## GdPd₂O₄ (space group I4₁/a, No. 88)
DFT-r2SCAN results
cell volume (Z = 4): 338.0 Å³

## TiPt₂Se₄Te₂ (space group Cm, No. 8)
rev-vdW-DF2 results
unit cell volume (Z = 2): 414.8 Å³

## Cd₈S₃Se₅ (space group R3m, No. 160)
DFT-PBEsol results
volume of the unit cell (hexagonal axes): 1292 Å³
number of formula units Z: 3
volume per atom: 26.91 Å³

## NiIn₂ (space group I4/mcm, No. 140)
DFT-HSE06 results
volume of the unit cell (Z = 4): 222.8 Å³

## calcium chloride (space group Fm-3m, No. 225)
mBEEF results
volume of the conventional unit cell (12 atoms): 310.3 Å³

## Ba₅(BO₃)₃F (space group Pnma, No. 62)
revTPSS results
unit cell volume: 1171 Å³
number of formula units Z: 4

## PbMnF₄ (space group C2/c, No. 15)
r2SCAN+U results
unit cell volume: 350.2 Å³
number of formula units Z: 4
volume per atom: 14.59 Å³

## CsCl-type YZn
PET-OMat-S (machine-learned potential) results
conventional cell volume (2 atoms): 45.84 Å³
volume per atom: 22.92 Å³

## Au₇Ni₂ (space group P-31m, No. 162)
DFT-HSE06 results
unit cell volume (9 atoms): 145.0 Å³
volume per atom: 16.11 Å³

## TaNbRh₂Pt₂Zn₂ (space group C222, No. 21)
SevenNet-l3i5 (machine-learned potential) results
unit cell volume: 246.1 Å³
number of formula units Z: 2
volume per atom: 15.38 Å³

## HgSnS₂ (space group P4mm, No. 99)
rev-vdW-DF2 results
remark: doubtful
unit cell volume: 98.84 Å³
number of atoms in the cell: 4
volume per atom: 24.71 Å³

## Ba₂Ag₂Al (space group Immm, No. 71)
r2SCAN+SOC results
conventional cell volume (10 atoms): 305.7 Å³

## NbZr₃N₄ (space group Cmmm, No. 65)
DFT-PBE results
cell volume V (Z = 2): 188.4 Å³

## Ti₆MnCo₅ (space group Immm, No. 71)
DFT-r2SCAN results
unit cell volume: 317.8 Å³
number of formula units Z: 2

## iron(II) oxide (space group I4₁/a, No. 88)
r2SCAN+U results
cell volume V (32 atoms): 329.3 Å³

## BaSr₂Br₆ (space group P-31m, No. 162)
r2SCAN+rVV10 results
cell volume V: 353.2 Å³
number of formula units Z: 1

## MnAgAuAl (space group F-43m, No. 216)
DFT-r2SCAN results
cell volume V: 257.3 Å³
number of atoms in the cell: 16
volume per atom: 16.08 Å³

## Y₆Ir₂Al (space group Immm, No. 71)
DFT-PBE results
unit-cell volume (Z = 4): 930.2 Å³

## CsSbCl₄ (space group C2/m, No. 12)
r2SCAN+rVV10 results
cell volume (Z = 4): 726.5 Å³

## magnesium orthosilicate (space group Fddd, No. 70)
DFT-HSE06 results
cell volume (56 atoms): 584.0 Å³

## Ga₅As₄Sb (space group I-4m2, No. 119)
GFN1-xTB (tight binding) results
cell volume V: 501.2 Å³
number of formula units Z: 2

## CaAl2Si2-type BaMg₂As₂ (space group P-3m1, No. 164)
RPBE results
conventional cell volume: 142.1 Å³
number of formula units Z: 1

## HgCdS₂ (space group R3m, No. 160)
DFT-PBEsol results
conventional cell volume (hexagonal axes): 301.9 Å³
number of formula units Z: 3

## NaCaRh₄As₄ (space group P4/mmm, No. 123)
DFT-r2SCAN results
unit cell volume (10 atoms): 188.1 Å³